Calculated properties

Task: estimate the LDA result for monoclinic PbSiGe2 (C2/m) (on the lattice of SnSiGe2).
Answer: lowest optical-branch frequency at the BZ center (negative for an imaginary mode) 33.50 cm⁻¹

Q: What does HSE give for rutile-type iridium oxide (+1.12% shear strain between [100] and [001])?
A: The lowest optical-branch frequency at the BZ center (negative for an imaginary mode) is 190.9 cm⁻¹.

Task: estimate the GGA-PBEsol result for trigonal Al3Cu2 (P-3m1).
Answer: lowest optical-branch frequency at the BZ center (negative for an imaginary mode) 126.1 cm⁻¹

Task: estimate the HSE result for tetragonal AlIr2ZrY (I-4m2) (+2.4% uniaxial strain along [001], other dimensions held).
Answer: lowest optical-branch frequency at the BZ center (negative for an imaginary mode) 81.11 cm⁻¹

Q: What does MACE-MPA-0 (machine-learned potential) give for tetragonal Ag2ScO4 (I41/a)?
A: The lowest optical-branch frequency at the BZ center (negative for an imaginary mode) is 120.6 cm⁻¹.

Q: What does GGA-PBEsol give for monoclinic Al2InNAs2 (Cm) (at 12 GPa)?
A: The lowest optical-branch frequency at the BZ center (negative for an imaginary mode) is 43.72 cm⁻¹.

Q: What does GGA-PBEsol give for monoclinic Cs3Fr3H2F4 (C2/m)?
A: The lowest optical-branch frequency at the BZ center (negative for an imaginary mode) is 29.43 cm⁻¹, the average ε∞ is 2.808 and the mean long-wavelength refractive index is 1.676.

Task: estimate the LDA result for monoclinic AuAgPt2 (P2/m).
Answer: lowest optical-branch frequency at the BZ center (negative for an imaginary mode) 73.33 cm⁻¹

Task: estimate the SG4 result for tetragonal TiGeO4 (I-4m2) (-1.2% biaxial strain in the (110) plane).
Answer: lowest optical-branch frequency at the BZ center (negative for an imaginary mode) 181.0 cm⁻¹, average ε∞ 5.295 and mean long-wavelength refractive index 2.301

Task: estimate the HSE result for hexagonal Sc2CSb (P63/mmc).
Answer: lowest optical-branch frequency at the BZ center (negative for an imaginary mode) 60.04 cm⁻¹

Q: What does PET-OMat-S (machine-learned potential) give for InAlB2P4 (Pmm2) (at 2.5 GPa)?
A: The lowest optical-branch frequency at the BZ center (negative for an imaginary mode) is 80.01 cm⁻¹.

Q: What does GGA-PBEsol give for tetragonal Ga2La4N (I4/mmm)?
A: The lowest optical-branch frequency at the BZ center (negative for an imaginary mode) is 39.30 cm⁻¹.

Q: What does r²SCAN give for rhombohedral Hg7S4Te3 (R3m)?
A: The lowest optical-branch frequency at the BZ center (negative for an imaginary mode) is 12.68 cm⁻¹.

Q: What does GGA-PBEsol give for V3IrRh2 (C2/m)?
A: The lowest optical-branch frequency at the BZ center (negative for an imaginary mode) is 86.85 cm⁻¹.

Task: estimate the EAM (force field) result for tetragonal CuPt3 (I4/mmm).
Answer: lowest optical-branch frequency at the BZ center (negative for an imaginary mode) 105.3 cm⁻¹

Q: What does HSE give for BaAu2Ni (R-3m)?
A: The lowest optical-branch frequency at the BZ center (negative for an imaginary mode) is 53.45 cm⁻¹.

Task: estimate the HSE result for tetragonal KMg4SbBi2 (P4/mmm) (+2.4% uniaxial strain along [001]).
Answer: lowest optical-branch frequency at the BZ center (negative for an imaginary mode) 41.26 cm⁻¹

Task: estimate the PET-OMat-S (machine-learned potential) result for Zr2WC2 (R3m).
Answer: lowest optical-branch frequency at the BZ center (negative for an imaginary mode) 106.2 cm⁻¹

Task: estimate the r²SCAN result for KAlSeTe (I212121).
Answer: lowest optical-branch frequency at the BZ center (negative for an imaginary mode) 43.58 cm⁻¹, average ε∞ 4.625 and mean long-wavelength refractive index 2.151

Task: estimate the SevenNet-0 (machine-learned potential) result for orthorhombic Al6PtNi3La (Amm2).
Answer: lowest optical-branch frequency at the BZ center (negative for an imaginary mode) 67.35 cm⁻¹

Task: estimate the GGA-PBEsol result for rhombohedral Zn4BeS3Te2 (R3m).
Answer: lowest optical-branch frequency at the BZ center (negative for an imaginary mode) 33.05 cm⁻¹

Task: estimate the MACE-MPA-0+D3(BJ) (machine-learned potential) result for triclinic AlSeCl7 (P1) (at 2 GPa).
Answer: lowest optical-branch frequency at the BZ center (negative for an imaginary mode) 47.28 cm⁻¹

Q: What does MACE-MPA-0 (machine-learned potential) give for TaVGa (Imma)?
A: The lowest optical-branch frequency at the BZ center (negative for an imaginary mode) is 87.38 cm⁻¹.

Q: What does HSE give for rhombohedral thallium(I) iodate (R3m)?
A: The lowest optical-branch frequency at the BZ center (negative for an imaginary mode) is 39.64 cm⁻¹.